Computed values

Q: What does r2SCAN meta-GGA give for Sr2MoO5 (P1)?
A: The NN Mo–O separation is 1.76 Å and the NN Sr–O separation is 2.30 Å.

Q: What does r2SCAN meta-GGA give for SrZn2Al2 (I4/mmm)?
A: The shortest Zn–Zn bond length is 2.57 Å, the NN Zn–Al separation is 2.62 Å and the NN Sr–Zn separation is 3.26 Å.

Task: estimate the r2SCAN+rVV10 result for C24H26N4Ni2O16 (P-1).
Answer: NN Ni–O separation 1.98 Å

Task: estimate the r2SCAN meta-GGA result for Ti2VAlC (P4/mmm).
Answer: NN V–C separation 1.99 Å, NN Ti–C separation 2.09 Å and NN Ti–Al separation 2.89 Å

Q: What does r2SCAN meta-GGA give for Cr5GeB2 (I4/mcm)?
A: The shortest B–B bond length is 1.91 Å, the NN Cr–B separation is 2.18 Å and the NN Cr–Ge separation is 2.47 Å.

Q: What does r2SCAN+rVV10 give for La7ReBr12 (R-3)?
A: The NN La–Re separation is 2.80 Å and the NN La–Br separation is 2.97 Å.

Q: What does r2SCAN meta-GGA give for Li2Pd (P6/mmm)?
A: The shortest Li–Li bond length is 2.44 Å and the shortest Pd–Pd bond length is 2.68 Å.

Q: What does r2SCAN+rVV10 give for BiSn3Te6 (P21/m)?
A: The NN Sn–Te separation is 2.92 Å and the NN Bi–Te separation is 3.04 Å.

Task: estimate the r2SCAN+rVV10 result for C15H12CdN4O4 (P-1).
Answer: NN C–H separation 1.08 Å, NN C–O separation 1.26 Å, NN C–N separation 1.32 Å, shortest C–C bond length 1.36 Å and NN Cd–O separation 2.25 Å

Q: What does r2SCAN meta-GGA give for GdAgSeS (P21)?
A: The NN Ag–S separation is 2.64 Å, the NN Ag–Se separation is 2.69 Å and the NN Gd–S separation is 2.77 Å.

Q: What does r2SCAN meta-GGA give for CrO(SeO4) (P-1)?
A: The NN Se–O separation is 1.64 Å and the NN Cr–O separation is 1.72 Å.

Task: estimate the r2SCAN meta-GGA result for Ni2MnIn (I4/mmm).
Answer: NN Ni–In separation 2.62 Å and NN Ni–Mn separation 2.62 Å

Task: estimate the r2SCAN meta-GGA result for CeIn2WO8 (Cmmm).
Answer: NN W–O separation 1.91 Å, NN Ce–O separation 2.11 Å and NN In–O separation 2.16 Å

Q: What does r2SCAN meta-GGA give for VIrPt2 (P4/mmm)?
A: The shortest Pt–Pt bond length is 2.71 Å and the NN V–Ir separation is 2.71 Å.

Task: estimate the r2SCAN meta-GGA result for Ni5SiSb (P4/mmm).
Answer: NN Ni–Si separation 2.27 Å, shortest Ni–Ni bond length 2.60 Å and NN Ni–Sb separation 2.60 Å

Q: What does r2SCAN meta-GGA give for In4Sn3O12 (P1)?
A: The NN Sn–O separation is 2.02 Å and the NN In–O separation is 2.10 Å.

Task: estimate the r2SCAN meta-GGA result for NbCrSi (Pnma).
Answer: NN Cr–Si separation 2.44 Å and NN Nb–Si separation 2.62 Å

Task: estimate the r2SCAN meta-GGA result for Ti3Ir2Pt (P4/mmm).
Answer: NN Ti–Ir separation 2.66 Å and NN Ti–Pt separation 2.80 Å

Task: estimate the r2SCAN meta-GGA result for CrAu6Ga (Fmmm).
Answer: NN Au–Ga separation 2.78 Å, NN Cr–Au separation 2.78 Å and shortest Au–Au bond length 2.85 Å

Task: estimate the r2SCAN meta-GGA result for Hf5Ti (P-62m).
Answer: NN Hf–Ti separation 3.06 Å and shortest Hf–Hf bond length 3.08 Å

Task: estimate the r2SCAN meta-GGA result for V12Zn3Si (Pmmm).
Answer: shortest V–V bond length 2.32 Å, NN V–Si separation 2.60 Å and NN V–Zn separation 2.64 Å

Q: What does r2SCAN+U give for LiFeF4 (C2/c)?
A: The NN Li–F separation is 1.88 Å and the NN Fe–F separation is 1.92 Å.

Q: What does r2SCAN+U give for Tl2FeHfO6 (R3)?
A: The NN Fe–O separation is 1.98 Å, the NN Hf–O separation is 2.07 Å and the NN Tl–O separation is 2.20 Å.

Task: estimate the r2SCAN meta-GGA result for ZrZn11 (I41/amd).
Answer: shortest Zn–Zn bond length 2.48 Å and NN Zr–Zn separation 3.14 Å

Q: What does r2SCAN+rVV10 give for BaSr2As (R3m)?
A: The NN Sr–As separation is 3.07 Å and the NN Ba–Sr separation is 4.51 Å.

Task: estimate the r2SCAN meta-GGA result for Na4TmSc3Se8 (R-3m).
Answer: NN Sc–Se separation 2.73 Å, NN Tm–Se separation 2.80 Å and NN Na–Se separation 2.94 Å

Q: What does r2SCAN+rVV10 give for ThHTeI (R3m)?
A: The NN Th–H separation is 2.41 Å, the NN Th–Te separation is 3.11 Å and the NN H–I separation is 3.19 Å.

Q: What does r2SCAN meta-GGA give for YAl2 (P6_3/mmc)?
A: The shortest Al–Al bond length is 2.71 Å and the NN Y–Al separation is 3.23 Å.

Q: What does r2SCAN+rVV10 give for La10C4I15 (P-1)?
A: The shortest C–C bond length is 1.40 Å, the NN La–C separation is 2.36 Å and the NN La–I separation is 3.16 Å.

Task: estimate the r2SCAN+rVV10 result for KTl2SbBr6 (R3).
Answer: NN Sb–Br separation 2.78 Å, NN K–Br separation 3.13 Å and NN Tl–Br separation 3.30 Å

Task: estimate the r2SCAN meta-GGA result for La2Ni7Ga12 (P-6).
Answer: NN Ni–Ga separation 2.39 Å, NN La–Ga separation 3.09 Å and NN La–Ni separation 3.13 Å

Q: What does r2SCAN meta-GGA give for TiSnS2 (P6_3/mmc)?
A: The NN Ti–S separation is 2.45 Å and the NN Sn–S separation is 2.79 Å.